Computed values

We ran r2SCAN on Sc3In2N5 in C2/m and found that its unit cell volume is 237.6 Å³ and its number of formula units Z is 2. We ran PBEsol on TiCoCuAl in Pmm2 and found that its unit cell volume is 51.14 Å³ and its number of formula units Z is 1. We ran MS2 on MgPt2Ga in P4/mmm and found that its conventional cell volume is 59.03 Å³ and its number of formula units Z is 1. When C22H28CuN2O10 in P-1 is calculated with r²SCAN+rVV10, the volume of the unit cell (Z = 1) is 558.2 Å³ and the volume per atom is 8.860 Å³. We ran r2SCAN on In3Ga2Al2P7 in R3m and found that its cell volume V (hexagonal axes) is 949.8 Å³, its number of formula units Z is 3 and its volume per atom is 22.62 Å³. We ran PBE on SnGeSi4O12 in C2 and found that its cell volume (36 atoms) is 498.9 Å³ and its volume per atom is 13.86 Å³. We ran MACE-MPA-0 (machine-learned potential) on Ta5Pd in Cmmm and found that its volume of the conventional unit cell (Z = 2) is 212.9 Å³ and its volume per atom is 17.74 Å³. We ran PET-OMat-S (machine-learned potential) on ordered Ga0.5Sc0.5N in P3m1 and found that its volume of the conventional unit cell is 105.6 Å³ and its number of atoms in the cell is 8. When Tl5Nb2S4Br9 in Immm is calculated with r²SCAN+rVV10, the conventional cell volume (Z = 2) is 1149 Å³. When GdAs23Te12Se24 in Cm is calculated with r²SCAN+rVV10, the unit-cell volume (120 atoms) is 3131 Å³. When Fe3O3(AsO4) in R3m is calculated with r2SCAN, the volume of the unit cell (hexagonal axes) is 397.0 Å³ and the number of formula units Z is 3. We ran r²SCAN+D3(BJ) on ZrTa2MoS8 in Cm and found that its cell volume is 474.9 Å³ and its number of atoms in the cell is 24. When rock-salt tin telluride in Fm-3m is calculated with PBE, the volume of the unit cell is 263.0 Å³ and the number of formula units Z is 4. When LiAlCo4Se8 in F-43m is calculated with RPBE+U, the cell volume is 1105 Å³ and the number of atoms in the cell is 56. When froodite (PdBi2) is calculated with r²SCAN+rVV10, the cell volume V is 301.3 Å³ and the number of formula units Z is 4. When Ca2NiN2 in C2/m is calculated with MACE-MPA-0 (machine-learned potential), the volume of the conventional unit cell is 307.9 Å³ and the number of formula units Z is 4.